Computed values

Within derived from perturbation theory for the dielectric response (r2SCAN), K2Pd3Te4 [R-3m] is found to have an average transverse effective charge of palladium of 0.07 e and a refractive index for light polarised along the slowest principal axis of 2.90.